Simulation summary

compound & symmetry & system & functional & remark & result & expt. \\
\hline
CoVSiGe & P2_1/m & periodic 2/2 multilayer & HISS & - & volume 12.5 A^3/atom & - \\
Au4LaCa & I-4m2 & - & r2SCAN & - & imaginary dielectric function ε_2 (interband only) at 0.5 eV 98; imaginary dielectric function ε_2 (interband only) at 0.75 eV 49; imaginary dielectric function ε_2 (interband only) at 1 eV 27; imaginary dielectric function ε_2 (interband only) at 1.25 eV 17; imaginary dielectric function ε_2 (interband only) at 1.5 eV 18; imaginary dielectric function ε_2 (interband only) at 2 eV 9.4 & - \\
amorphous In56Sn26Si18 oxide & - & - & r²SCAN+rVV10 & a learned potential made the glass; this method failed its lab check; its conductivities tend to be low & harmonic (Allen-Feldman) thermal conductivity at 100 K 0.404 W m⁻¹ K⁻¹; harmonic (Allen-Feldman) thermal conductivity at 150 K 0.524 W m⁻¹ K⁻¹; harmonic (Allen-Feldman) thermal conductivity at 200 K 0.605 W m⁻¹ K⁻¹; harmonic (Allen-Feldman) thermal conductivity at 250 K 0.661 W m⁻¹ K⁻¹; harmonic (Allen-Feldman) thermal conductivity at 400 K 0.748 W m⁻¹ K⁻¹; harmonic (Allen-Feldman) thermal conductivity at 500 K 0.775 W m⁻¹ K⁻¹ & - \\
YZnNpO6 & P-31c & - & HSE06 & - & calculated smallest direct band-gap energy E_g,dir 2.87 eV; calculated E_gap with SO coupling 2.56 eV; calculated lowest direct energy gap with spin–orbit effects 2.59 eV & - \\
a-Se0.86Te0.09As0.05 & - & - & r²SCAN+rVV10 & a learned potential made the glass & vibrational specific heat (harmonic, T = 100 K) 0.222 J/(g K); vibrational specific heat (harmonic, T = 150 K) 0.257 J/(g K); vibrational specific heat (harmonic, T = 200 K) 0.274 J/(g K); vibrational specific heat (harmonic, T = 250 K) 0.282 J/(g K); vibrational specific heat (harmonic, T = 300 K) 0.287 J/(g K); vibrational specific heat (harmonic, T = 400 K) 0.293 J/(g K) & - \\
MgTe (magnesium telluride) & R-3m & - & r²SCAN+rVV10 shifted to the HSE06 gap & - & refractive index extrapolated to infinite wavelength 2.31; electronic part of the relative permittivity (ε_el) 5.35; real refractive index (589 nm) 2.46; birefringence in the long-wavelength limit 0.014; birefringence at a wavelength of 589 nm 0.013; Abbe number (ν_d) 12 & - \\
Hg3SnMg2Se3Te3 & Cm & at the lattice parameters of Mg2ZnHg3Se3Te3 & PBEsol & - & frequency of the lowest Γ-point optical mode (negative values denote imaginary frequencies) 15.13 cm-1 & - \\
ZnSiN2 & I-42d & +1% biaxial strain in the (110) plane & GAM & - & mean high-frequency relative permittivity 4.880; static refractive index n(0) averaged over directions 2.209 & ZnSiN2 (Pna21): refractive index = 2.179 (film, at 676.4 nm, in the basal plane, TE min guided mode, assumed to be n_x) \\
In4MnZnSe8 & P-4 & - & r²SCAN+rVV10 shifted to the HSE06 gap & - & calculated absorption onset relative to the band gap 0.06 eV; photon energy at which the direct absorption coefficient reaches 10 μm⁻¹ 2.96 eV; direct-transition absorption coefficient α(589 nm) 2.1 per μm; maximum theoretical PV efficiency for a 0.5-micrometer-thick absorber (direct absorption only) 21.1 % & - \\
BaBi6O20As4 & P-1 & - & r2SCAN & - & band gap pressure coefficient 38.4 meV/GPa; calculated dE_g/d ln V -2.05 eV; calculated a_V (lowest direct gap) -2.43 eV; bulk modulus B 53.4 GPa & - \\
Pt2BaS3 & P4_12_12 & - & r²SCAN + spin-orbit coupling & The undoped crystal's own electrons and holes change the coefficient by 10 μV/K or more up to 10¹⁸ per cm³ at 900 K, and the second set's often at heavier doping and lower temperature too. Those values hang on the gap, and on giving electrons and holes the same relaxation time. r2SCAN usually makes a gap too narrow & undoped electrical conductivity over relaxation time along the a axis at 600 K 6.4e-05 ×10¹⁸ per Ω m s; undoped electrical conductivity over relaxation time along the a axis at 900 K 0.0065 ×10¹⁸ per Ω m s; c-axis electrical conductivity per relaxation time σ/τ of the undoped material at 600 K 6.8e-05 ×10¹⁸ per Ω m s; c-axis electrical conductivity per relaxation time σ/τ of the undoped material at 900 K 0.0058 ×10¹⁸ per Ω m s & - \\
MgGeTeO6 & P-31c & - & r2SCAN & - & electron eff. mass (ab plane) 0.36 mₑ; electron effective mass along the c axis 0.50 mₑ & - \\
In2Te3 (indium(III) telluride) & Cm & - & HSE06 & - & calculated electronic band gap 0.70 eV & In2Te3 (F-43m): band gap = 1.2 eV \\
LiNbO3-type zinc metastannate & R3c & p-type transport & HSE06 + spin-orbit coupling & - & absolute Seebeck coefficient S(T = 300 K) at doping level N = 1e+18 cm⁻³ 763 μV K⁻¹; absolute Seebeck coefficient S(T = 300 K) at doping level N = 1e+19 cm⁻³ 564 μV K⁻¹; absolute Seebeck coefficient S(T = 300 K) at doping level N = 1e+20 cm⁻³ 366 μV K⁻¹; absolute Seebeck coefficient S(T = 300 K) at doping level N = 1e+21 cm⁻³ 172 μV K⁻¹ & - \\
Zr5Ga & Cmmm & - & r2SCAN & - & CIELAB lightness L* 81; redness (a*) 2; b* 3; chroma (C*_ab) 4 & - \\
AgGaTeS & Pna21 & temperature: 900, bands: hse06, carriers: electrons, doping: 19 & r²SCAN's bands fitted to HSE06's (with spin-orbit coupling) & - & HSE06 band gap of the underlying bands, including spin–orbit coupling 1.76 eV & - \\